Calculated properties

Q: What does hybrid DFT (HSE06) give for interstitial Cl in diamond cubic Si (Fd-3m)?
A: The transition level ε(0/1+) measured from the VBM is 1.12 eV and the transition level ε(0/1+) measured down from the CBM is 0.03 eV.

Q: What does DFT (r2SCAN) give for Re5Sc3W(011) surface (Imma, #74)?
A: The surface energy γ is 2.9 J m⁻².

Q: What does DFT (r2SCAN) give for CCr6N3 (P1, #1)?
A: The minimum chromium–nitrogen bond distance d_min is 1.94 Å and the minimum chromium–carbon bond distance d_min is 2.04 Å.

Q: What does PET-OMAD-S (machine-learned potential) give for MgSe (Pmmn, #59)?
A: The volume is 28 Å^3/atom.

Q: What does PBEsol+DMFT at 600 K with a fixed double counting give for Ge2Mn3SiTi3 (P-62m, #189) (double counting: fixed, bands: pbesol, kelvin: 600)?
A: The magnetic-ion contribution to the states at the poorer edge of the DMFT gap (0 if there is no gap or a wide band sets it) is 0.00 %.

Task: estimate the hybrid DFT (HSE06) result for O4TiZn2(001) surface (Imma, #74) (terminated by Zn over 2 O, from the bulk band edges).
Answer: surface electron affinity 3.6 eV

Task: estimate the r2SCAN+U result for a neutral vacant vanadium site in Co2O7V2 (P21/c, #14) (4e site (0.36, 0.74, 0.03), under V-rich conditions).
Answer: E_f 10.1 eV

Task: estimate the DFT (r2SCAN) result for Na3Li3Sc2F12 (Ia-3d) (at 300 K).
Answer: phonon frequency below which 50% of the heat is carried for a grain size of 100 nm 52 1/cm and phonon frequency below which 90% of the heat is carried for a grain size of 100 nm 423 1/cm